According to r²SCAN, Ni7Ge (No. 187) has a modulus of elasticity in shear of 79.8 GPa, a Young's modulus E of 212 GPa, a Poisson's ratio (μ) of 0.33, a theoretical density of 9.28 g/cc, a modulus of hydrostatic compression of 208 GPa and a Ranganathan–Ostoja-Starzewski anisotropy index of 0.28.